Simulation summary

We ran N12 on ordered Rb0.2Na0.8I (No. 12) (remark: doubtful: it includes the strain energy of another functional's geometry) and found that its formation energy is -1.22 eV/atom.
We ran r²SCAN+rVV10 on Al2BiP (No. 122) and found that its formation energy is -0.30 eV/atom.
When Cu6SnMoSe4S4 (No. 44) is calculated with DFT-HSE06, the formation energy is -0.47 eV/atom.
We ran DFT-HSE06 on Sc3NiGa3Ge2 (P-62m) and found that its formation energy is -0.75 eV/atom.